r2SCAN+U run on NaCaNi2F7 [No. 74] finished: magnetization M = 0.00 Bohr magnetons per atom
r2SCAN+D4 run on GeSb2Te4 (GST124) [No. 160] finished: D_calc = 6.22 g/cm3, ΔE vs. competing phases = 15 meV/atom; vs measured: GeSb2Te4 (stable, layered, R-3m): density 6.467 g/cm³ (calculated from lattice parameters)
VASP (r2SCAN) with the Fermi model run on 60 nm of Ge with 1×10²⁰ cm⁻³ As on 1×10¹⁷ cm⁻³ Ga, after 0.004 s at 700 °C finished: electrically active surface concentration = 1.85 10¹⁹ cm⁻³
LAK run on GaAlN2 [No. 166] finished: computed E_gap = 3.30 eV
optB88-vdW run on SnSSe [No. 156], two-dimensional structure, 5-layer slab (remark: doubtful) finished: surface electron affinity = 5.87 eV
r2SCAN+U run on LiCoCrF6 [No. 102] finished: magnetization M = 0.00 Bohr magnetons per atom
r²SCAN run on Ti3AsSe3 [No. 176] finished: D_calc = 4.91 g/cm3, ΔE vs. competing phases = -5 meV/atom, energy of cohesion = 4.78 eV/atom, DOS at E_F = 0.41 per eV per atom
r2SCAN+rVV10 run on RaAl2Po2Te2 [No. 66] finished: D_calc = 5.95 g/cm3, ΔE vs. competing phases = 5 meV/atom, energy of cohesion = 3.62 eV/atom